First-principles data

Cu2ZnInGaSe5 (C222_1, no. 20)
functional: HSE06
theoretical least direct gap: 1.27 eV
density: 5.47 g/cm³
energy above competing phases: 5 meV/atom

RaOs2F12 (P-1, no. 2)
functional: HSE06
theoretical least direct gap: 3.70 eV

Tl3Er2YS6 (C2/m)
functional: HSE06
remark: 4f levels left out
theoretical least direct gap: 2.56 eV
theoretical band gap with spin-orbit coupling: 1.84 eV
theoretical least direct gap with spin-orbit coupling: 2.34 eV

SbNS2F6 (C2/m, no. 12)
functional: HSE06
theoretical least direct gap: 3.45 eV
theoretical band gap with spin-orbit coupling: 3.42 eV
theoretical least direct gap with spin-orbit coupling: 3.44 eV

AlSbO4 (aluminium antimonate) (P2/c, no. 13)
functional: HSE06
theoretical least direct gap: 4.18 eV

LiTlPbO4 (Imma, no. 74)
functional: r²SCAN
theoretical least direct gap: 1.10 eV
theoretical band gap with spin-orbit coupling: 1.10 eV

AlPO4 (aluminium orthophosphate) (Ima2, no. 46)
functional: HSE06
theoretical least direct gap: 7.41 eV
theoretical band gap with spin-orbit coupling: 7.41 eV
experiment: AlPO4 (phase not stated): optical gap = 8.1 eV

Cs2CrCl4F2 (C2/m, no. 12)
functional: HSE06
theoretical least direct gap: 1.94 eV